When Hf$_3$Ta$_2$Nb$_2$N$_7$ [No. 160] is calculated with GGA-PBE, the cell volume V (hexagonal axes, 42 atoms) is 468.9 Å³.

We ran GGA-PBEsol on Zr3W2Si3 [P63/mcm] and found that its volume of the conventional unit cell (Z = 2) is 266.4 Å³ and its volume per atom is 16.65 Å³.

When Mn$_4$N$_3$ [No. 123] is calculated with r²SCAN, the volume of the conventional unit cell (Z = 11) is 783.9 Å³.

When In2AlGaP2Sb2 [Cm] is calculated with PET-MAD-S 1.6 (machine-learned potential), the unit cell volume (16 atoms) is 433.8 Å³.

When LaNi$_4$Sn$_2$ [No. 136] is calculated with r²SCAN, the cell volume is 240.8 Å³ and the number of formula units Z is 2.

We ran r²SCAN on NaSr$_2$YF$_8$ [No. 119] and found that its cell volume V is 353.8 Å³ and its number of formula units Z is 2.

When SrTa2Si4O14 [Amm2] is calculated with r²SCAN, the conventional cell volume is 1303 Å³, the number of atoms in the cell is 84 and the volume per atom is 15.51 Å³.

When Ca$_2$AgZn$_3$ [No. 8] is calculated with r²SCAN, the volume of the conventional unit cell is 254.3 Å³ and the number of formula units Z is 2.

When K$_4$Cu$_3$Ag [No. 25] is calculated with r²SCAN, the volume of the unit cell is 260.9 Å³, the number of formula units Z is 1 and the volume per atom is 32.62 Å³.

We ran GGA-PBEsol on MgZnO$_2$ [No. 26] and found that its volume of the unit cell (8 atoms) is 94.58 Å³.

We ran r2SCAN+rVV10 on AlBN$_2$ [No. 38] and found that its volume of the conventional unit cell (Z = 6) is 253.1 Å³.

When Rb$_3$K$_2$AgBi$_2$ [No. 166] is calculated with GGA-PBEsol, the cell volume V (hexagonal axes, Z = 3) is 962.2 Å³.

When CdZnO2 [R3m] is calculated with GGA-PBE, the volume of the unit cell (hexagonal axes, 12 atoms) is 175.3 Å³.

We ran r²SCAN on LuPdIn [No. 189] and found that its unit cell volume is 186.5 Å³ and its number of atoms in the cell is 9.

When TiPd$_2$Sn [No. 139] is calculated with r²SCAN, the unit-cell volume is 131.9 Å³ and the number of atoms in the cell is 8.

When rock-salt dysprosium antimonide is calculated with r2SCAN+rVV10, the unit cell volume (8 atoms) is 234.2 Å³.

When simple cubic tin is calculated with WC, the unit-cell volume is 27.83 Å³ and the number of atoms in the cell is 1.

When K2AsBr5 [I4mm, no. 107] is calculated with r2SCAN+rVV10, the unit cell volume is 535.2 Å³, the number of atoms in the cell is 16 and the volume per atom is 33.45 Å³.

When Ni$_5$Au$_2$ [No. 12] is calculated with GGA-PBE, the unit-cell volume (14 atoms) is 181.0 Å³.

We ran r²SCAN on MgBe$_2$S$_4$ [No. 58] and found that its cell volume V is 231.4 Å³, its number of atoms in the cell is 14 and its volume per atom is 16.53 Å³.

We ran r2SCAN+rVV10 on MnGaGe [No. 129] and found that its unit cell volume is 92.28 Å³ and its number of atoms in the cell is 6.

When CdS2O6 [R-3] is calculated with r2SCANh, the unit cell volume (hexagonal axes) is 389.9 Å³ and the number of formula units Z is 3.

When AgTe$_3$ [No. 18] is calculated with r²SCAN, the cell volume V is 548.3 Å³, the number of formula units Z is 4 and the volume per atom is 34.27 Å³.

We ran r2SCAN+rVV10 on thallium monosulfide [No. 194] and found that its unit cell volume (Z = 4) is 223.0 Å³.